Calculated properties

[r²SCAN+rVV10] C15H7NO3 in P21: distance to the next valence band = 0.00 eV
[r²SCAN+rVV10] C13H19NO3 in P21: distance to the next valence band = 0.00 eV
[DFT-r2SCAN] Li2CeCu2S4 in C2/m: distance to the next valence band = 0.22 eV
[DFT-r2SCAN] KOCN in Ima2: distance to the next valence band = 0.12 eV
[r²SCAN+rVV10] LiBaInSb2 in I-4m2: distance to the next valence band = 0.45 eV
[DFT-r2SCAN] NaDySiO4 in Pnma: distance to the next valence band = 0.00 eV
[r²SCAN+rVV10] C21H16O in P-1: distance to the next valence band = 0.01 eV
[DFT-r2SCAN] Na2TbMoO4(PO4) in Ibca: distance to the next valence band = 0.00 eV
[DFT-r2SCAN] Ca2GaNbO6 in C2/m: distance to the next valence band = 0.15 eV
[r²SCAN+rVV10] (H3O)HSO4 in P21/c: distance to the next valence band = 0.00 eV
[r²SCAN+rVV10] Ra2BrCl3 in P-4m2: distance to the next valence band = 0.00 eV
[DFT-r2SCAN] Ga2O3 in Cmc21: distance to the next valence band = 0.00 eV
[r²SCAN+rVV10] KZnSbS3 in P21/m: distance to the next valence band = 0.06 eV
[DFT-r2SCAN] Ra2PtH4 in I4/mmm: distance to the next valence band = 0.17 eV
[DFT-r2SCAN] PmAsO4 in I41/amd: distance to the next valence band = 0.00 eV
[DFT-r2SCAN] TlOF in Pnma: distance to the next valence band = 0.00 eV